Simulation summary

hexagonal Dy(OH)3 in P63/m by DFT (r2SCAN) => valence-band hole effective mass within the ab plane 2.3 m0, mh* (∥ c) 0.66 m0
MgAg2In in Fm-3m, (111) surface, ending in In over Ag by DFT (r2SCAN) => electron work function 4.31 eV
YMn₂Ge₂ in I4/mmm by DFT (r2SCAN) => dν/dP of the highest-wavenumber mode 4.4 cm-1/GPa, γi of the highest-frequency mode 1.47, minimum mode Grüneisen parameter for frequencies at or above 50 cm-1 1.2, B0 85 GPa
Ru₂CoAl₂ in I4/mmm by PET-OMat-S (machine-learned potential) => cell volume per atom 13.5 Å³ per atom
Si₂₀.₂B₁₇.₂O₅₅.₈N₆.₉ glass by DFT (r2SCAN) (remark: a learned potential made the glass) => zero-frequency dielectric constant 3.82
rocksalt barium telluride, hydrogen interstitial by hybrid DFT (HSE06) => transition level ε(+1/-1) measured from the VBM 1.29 eV, transition level ε(+1/-1) measured down from the CBM 1.01 eV
CuTaO3 in R-3c by DFT-PBEsol (remark: doubtful) => average ε∞ 9.531, direction-averaged n(0) 3.087
K6CdTe4 in P63mc by r2SCAN+rVV10 and r2SCAN => ν of the strongest IR band 111 cm^-1, band strength A of the most intense IR absorption 317 km/mol, total IR intensity 962 km/mol, highest polar longitudinal optical phonon frequency 166 cm^-1
V₃Se₃Te in C2/m, configurationally random alloy by DFT (r2SCAN) => cell volume per atom 20.6 Å³ per atom
gamma-molybdenum monocarbide in P6̄m2 by HSE03 => lowest zone-center optical phonon frequency (negative if imaginary) 536.5 cm^-1
dibasic lead sulfate in P2₁/m by hybrid DFT (HSE06) => high-frequency relative permittivity 4.17, optical index n 2.04, double refraction 0.138, reflectivity below the band gap 0.117, electronic polarisability 19.7 Å³ per formula unit
Y₂ScAg in Imm2 by DFT (r2SCAN) => absorption cross section per unit volume of a small sphere in water from 400 to 700 nm 24 μm²/μm³, absorption cross section per unit volume of a small sphere in water from 700 to 1350 nm 7.5 μm²/μm³